With r²SCAN, we obtain for Pd$_{2}$Y$_{2}$B$_{2}$CN (space group P4mm) a plasma frequency of 4.67 eV, a v$_{F}$,rms of 6.08 ×10⁵ m/s, a ρ·λ of 14.3 ×10⁻¹⁶ Ω m², a smallest intraband plasma frequency of 4.41 eV, a Drude plasma energy (maximum over directions) of 5.13 eV and a ρ × λ (best axis) of 12.3 ×10⁻¹⁶ Ω m².
Calculations on Ga$_{2}$CaTe$_{4}$ (space group Cccm) with r2SCAN+rVV10 yield a VB1–VB2 splitting of 0.00 eV.
Calculations on the cubic PbSe(111)/trigonal La$_{2}$O$_{3}$(0001) interface with r2SCAN+rVV10 yield a work of separation W$_{sep}$ of 0.30 J/m^2, a minimum interfacial distance of 2.46 Å and an interface dipole potential of 0.40 eV.
With GGA-PBEsol, we obtain for GaNaGeO$_{4}$ (space group I$\bar{4}$) a Debye temperature from elastic constants of 337.2 K.
With r²SCAN, we obtain for Al$_{3}$MgLa$_{12}$ (space group P4/mmm) an EFG V$_{zz}$ (Mg) of 0.08 ×10²¹ V/m², a Mg-site field-gradient asymmetry parameter of 0.00, a Mg quadrupolar coupling constant C$_{Q}$ (absolute value) of 0.372 MHz and a highest NQR transition frequency for Mg of 0.112 MHz.
With r²SCAN, we obtain for Zn$_{3}$Pd$_{2}$Zr (space group P6/mmm) an EFG V$_{zz}$ (Zr) of 11.6 ×10²¹ V/m², a Zr-site field-gradient asymmetry parameter of 0.00, a Zr quadrupolar coupling constant C$_{Q}$ (absolute value) of 49.3 MHz, a highest NQR transition frequency for Zr of 14.8 MHz, an EFG V$_{zz}$ (Zn) of 5.33 ×10²¹ V/m² and a Zn-site field-gradient asymmetry parameter of 0.91.
Calculations on Hf3NiC (space group Cmcm) with HSE yield a ΔH$_{f}$ of -0.6 eV/atom.
With v2-sregTM, we obtain for Zr$_{2}$HfN (010) (space group Immm) (6.6 Å thick film) a calculated energy gap of 0.0 eV.